Simulation summary

PET-OMAD-S (machine-learned potential) gives Si6CSn2Ge3 (space group C2) a cell volume V (24 atoms) of 489.3 Å³.

r²SCAN gives tetragonal ordered Mg₀.₅Hg₀.₂₅Zn₀.₂₅Te (space group P-4m2) a unit-cell volume (8 atoms) of 263.0 Å³.

CHGNet 0.3.0 (machine-learned potential) predicts that tetragonal ordered In₀.₅Ga₀.₅As₀.₅Sb₀.₅ (space group P4/mmm) has a unit cell volume (4 atoms) of 98.22 Å³.

MACE-MPA-0 (machine-learned potential) predicts that Sr2Sc4S5O3 (space group Amm2) has a volume of the unit cell (28 atoms) of 522.1 Å³ and a volume per atom of 18.65 Å³.

GGA-PBEsol gives monoclinic ordered Al₀.₂₅Ga₀.₇₅As₀.₅Sb₀.₅ (space group C2) a unit cell volume (16 atoms) of 408.7 Å³.

r²SCAN gives Ba2SiO4 (space group P21/m) a unit cell volume (14 atoms) of 248.5 Å³ and a volume per atom of 17.75 Å³.

GGA-PBEsol predicts that orthorhombic SrMgSn (space group Pnma) has a unit cell volume of 344.5 Å³, a number of formula units Z of 4 and a volume per atom of 28.71 Å³.

rev-vdW-DF2 predicts that trigonal In₅Ga₃Te₈ (space group P3m1) has a unit cell volume of 542.6 Å³ and a number of formula units Z of 1.

BEEF-vdW gives rhombohedral Te₂P₂S (space group R-3m) a unit-cell volume (hexagonal axes, 15 atoms) of 366.7 Å³.

r²SCAN gives CaPd2Au (space group P4/mmm) a unit-cell volume (4 atoms) of 70.56 Å³ and a volume per atom of 17.64 Å³.

GGA-PBEsol predicts that pyrite iridium(IV) oxide has a cell volume V of 115.0 Å³ and a number of atoms in the cell of 12.

r²SCAN predicts that orthorhombic ordered Hf₀.₂Ti₀.₈N (space group Immm) has a cell volume (20 atoms) of 199.7 Å³ and a volume per atom of 9.987 Å³.

r²SCAN gives orthorhombic Zr₃CdAl (space group Cmmm) a volume of the conventional unit cell of 418.6 Å³ and a number of atoms in the cell of 20.

GGA-PBEsol predicts that CuNiSn (space group P42/mmc) has a cell volume (Z = 2) of 95.43 Å³.

r²SCAN predicts that rhombohedral Li₆Cd₃As₄ (space group R3m) has a unit cell volume (hexagonal axes) of 728.1 Å³ and a number of atoms in the cell of 39.

PET-OMat-S (machine-learned potential) predicts that AuCu3-type ScGa₃ has a volume of the conventional unit cell of 70.12 Å³ and a number of formula units Z of 1.

r²SCAN gives tetragonal ordered SrCdSi₀.₅Ge₀.₅ (space group P4mm) a conventional cell volume of 156.3 Å³, a number of atoms in the cell of 6 and a volume per atom of 26.05 Å³.

r²SCAN gives rhombohedral Sn₂GeSiO₈ (space group R3m) a unit-cell volume (hexagonal axes) of 841.6 Å³ and a number of formula units Z of 3.

r²SCAN+U+rVV10 gives monoclinic CrWF₇ (space group C2/c) a unit cell volume (36 atoms) of 517.7 Å³ and a volume per atom of 14.38 Å³.

r²SCAN predicts that tetragonal MgLaAg₂Al (space group I-4m2) has a unit cell volume (10 atoms) of 226.6 Å³ and a volume per atom of 22.66 Å³.

GGA-PBEsol gives triclinic NbAsP (space group P-1) a volume of the unit cell of 100.6 Å³, a number of formula units Z of 2 and a volume per atom of 16.76 Å³.

HSE06 predicts that orthorhombic Ga₃NSb₂ (space group F222) has a volume of the conventional unit cell (24 atoms) of 525.8 Å³.

GGA-PBE gives tetragonal EuNi₂Ru₂B₄ (space group P4₂) a volume of the unit cell (Z = 2) of 208.8 Å³.

GGA-PBE predicts that orthorhombic YCr₆Ga₄Al₂ (space group Immm) has a unit-cell volume of 383.2 Å³ and a number of atoms in the cell of 26.